Calculated properties

## GeS, sheet, -2% biaxial strain in its plane
PBE results
lowest q = 0 optical phonon frequency ν<sub>opt</sub> (minus sign if imaginary): 81.63 cm-1

## Ti<sub>6</sub>MgCa<sub>5</sub>O<sub>18</sub> (space group P3)
r2SCAN results
optical dielectric constant calculated with r2SCAN: 5.10

## GeC7 (space group P-43m)
PBE results
E<sub>form</sub>: 0.72 eV/atom

## AcP (space group Fm-3m)
PBE results
total magnetic moment per atom: 0.00 Bohr magnetons per atom

## In<sub>2</sub>RhLi (space group Fm-3m)
PET-OMAD-S (machine-learned potential) results
bulk modulus B<sub>0</sub>: 98 GPa

## Mo<sub>2</sub>WC<sub>3</sub> (space group P-6m2), neutral C monovacancy (V<sub>C</sub>) (next to 6 Mo), 24-atom simulation cell
PBEsol results
D(E) averaged from about 0.4 eV below to about 0.4 eV above E<sub>F</sub>: 0.351 states/eV per atom

## SrBaPI (space group R-3m), gap: G0W0, wavelength: 450, thickness: 500
r2SCAN with independent particles and G0W0's gap, at long wavelengths results
static refractive index in the independent-particle approximation: 2.23
independent-particle birefringence Δn in the long-wavelength limit: 0.000

## Hg<sub>4</sub>SeTe<sub>3</sub> (space group P-4m2)
Stillinger-Weber (force field) results
G<sub>VRH</sub>: 15.21 GPa
Young's modulus (Voigt–Reuss–Hill average): 40.96 GPa
single-crystal elastic constant C11: 66.61 GPa
single-crystal elastic constant C12: 29.76 GPa
single-crystal elastic constant C13: 36.85 GPa
single-crystal elastic constant C33: 59.39 GPa